GGA-PBEsol gives orthorhombic SnZnCu$_2$S$_2$Te$_2$ (Fmm2) (at a pressure of 2 GPa) a lowest zone-center optical phonon frequency (negative if imaginary) of 47.94 cm-1.
GGA-PBEsol predicts that BaSrLi (I4mm) has a lowest zone-center optical phonon frequency (negative if imaginary) of 60.50 cm-1, a phonon-limited in-plane resistivity ρ$_{ab}$ at 300 K of 41.56 μΩ·cm, a phonon-limited electrical resistivity ρ$_c$ at 300 K of 77.01 μΩ·cm, an electron-phonon coupling constant λ of 0.313 and an electron mean free path at 300 K of 5.685 nm.
GGA-PBEsol gives rhombohedral Ga$_2$Al$_3$PBi$_4$ (R3m) (lattice parameters set to Ga$_2$Al$_3$PSb$_4$ values) a lowest zone-center optical phonon frequency (negative if imaginary) of 19.01 cm-1.
Stillinger-Weber (force field) gives rhombohedral ordered CdS$_{0.2}$Se$_{0.6}$Te$_{0.2}$ (R3m) (+1.2% uniaxial deformation along [11-20]) a lowest zone-center optical phonon frequency (negative if imaginary) of 37.93 cm-1.
rev-vdW-DF2 predicts that tetragonal SnCeO$_4$ (P4/mmm) (biaxially strained by -4.5% in the (001) plane) has a lowest zone-center optical phonon frequency (negative if imaginary) of -304.9 cm-1.
r2SCAN+rVV10 predicts that rhombohedral MoNa$_2$Br$_6$ (R-3) (ε = -4.5% along [11-20], all other strain components zero) has a lowest zone-center optical phonon frequency (negative if imaginary) of 31.98 cm-1.
GGA-PBEsol predicts that orthorhombic ordered Cd$_{0.5}$Mg$_{0.5}$Se (Pmc2$_1$) has a lowest zone-center optical phonon frequency (negative if imaginary) of 33.63 cm-1.
GGA-PBEsol predicts that trigonal CdLiKO$_2$ (P3m1) has a lowest zone-center optical phonon frequency (negative if imaginary) of 99.67 cm-1.
r²SCAN gives tetragonal ordered ZnS$_{0.5}$Te$_{0.5}$ (P-4m2) a lowest zone-center optical phonon frequency (negative if imaginary) of 71.05 cm-1.
GGA-PBEsol predicts that tetragonal Ga$_3$Ru$_2$ (I4/mmm) has a lowest zone-center optical phonon frequency (negative if imaginary) of 110.5 cm-1.
GGA-PBEsol predicts that CuBiOTe (P4/nmm) (+1.5% uniaxial strain along [100]) has a lowest zone-center optical phonon frequency (negative if imaginary) of 44.79 cm-1.
PET-MAD-S 1.6+D3(BJ) (machine-learned potential) predicts that orthorhombic C$_4$H$_{10}$N$_2$O$_4$ (P2$_1$2$_1$2$_1$) has a lowest zone-center optical phonon frequency (negative if imaginary) of 53.05 cm-1.
PET-OMat-S (machine-learned potential) gives rhombohedral GdBaS$_2$ (R-3m) a lowest zone-center optical phonon frequency (negative if imaginary) of 85.39 cm-1.
PET-OMAD-S (machine-learned potential) predicts that MgCd2Zn (Fm-3m) has a lowest zone-center optical phonon frequency (negative if imaginary) of 89.14 cm-1.
r2SCAN+D3(BJ) gives monoclinic BiSbSe$_2$Te (P2$_1$/m) (at a pressure of 3 GPa) a lowest zone-center optical phonon frequency (negative if imaginary) of 41.20 cm-1.
HSE gives tetragonal Ga$_2$La$_4$N (I4/mmm) a lowest zone-center optical phonon frequency (negative if imaginary) of -117.6 cm-1.